First-principles data

Compound & Symmetry & Case & Functional & Remark & Result \\
\hline
tetragonal Ca5Au3 (101) surface & I4/mcm & outermost layer a half layer of Ca, subsurface Ca and Au & r²SCAN & - & surface energy 0.7 J/m² \\
orthorhombic PtCu2Zn8 & Imm2 & - & r²SCAN & - & field gradient Vzz (Cu) 1.49 ×10²¹ V/m²; field gradient's asymmetry (Cu) 0.91; quadrupole coupling size (Cu) 7.91 MHz; highest NQR line (Cu) 4.47 MHz \\
monoclinic Sr3CoPtO6 & C2/c & - & r²SCAN+U and HSE06 & has imaginary modes & electronic permittivity 4.19; refractive index 2.05; birefringence 0.141; reflectance below the gap 0.118; electronic polarisability 18.4 Å³ per formula unit; highest polar longitudinal frequency 648 cm-1 \\
monoclinic Sn4TeSe2S & P2/m & - & HSE06+SOC & - & undoped conductivity over relaxation time (third, 300 K) 11 ×10¹⁸ per Ω m s; undoped conductivity over relaxation time (third, 600 K) 13 ×10¹⁸ per Ω m s; undoped conductivity over relaxation time (third, 900 K) 17 ×10¹⁸ per Ω m s \\
Ca2AgSi3 & Fmmm & - & r²SCAN & - & interband ε2 (3 eV) 14; interband ε2 (5 eV) 7.3 \\
monoclinic Pd4B & C2/c & - & r²SCAN & - & interband ε2 (0.5 eV) 81; interband ε2 (0.75 eV) 26; interband ε2 (1 eV) 28; interband ε2 (1.25 eV) 29; interband ε2 (1.5 eV) 23; interband ε2 (2 eV) 16 \\
monoclinic Pb2U3S8 & C2/m & - & HSE06 & - & calculated least direct gap 2.09 eV \\
rhombohedral LuGaB2O6 & R-3 & under biaxial strain of +1.5% in the (0001) plane & r²SCAN & - & lattice constant a 4.810 Å; lattice constant c 15.06 Å; density 5.979 g/cm³; mean distance to the nearest neighbour 1.535 Å; shortest distance from O to its first shell of neighbours 1.385 Å; longest distance from O to its first shell of neighbours 1.385 Å \\